compound, space group, functional, result
LaNi, Cmcm, optB88-vdW, cell volume (8 atoms) 181.7 Å³
Al2PAs, P-4m2, DFT (r2SCAN), cell volume 173.1 Å³; number of atoms in the cell 8; volume per atom 21.64 Å³
NbRu2, Fd-3m, PET-OMat-S (machine-learned potential), unit-cell volume (Z = 8) 376.7 Å³
ScCrO4H2, Fdd2, hybrid DFT (HSE06), unit cell volume (64 atoms) 545.3 Å³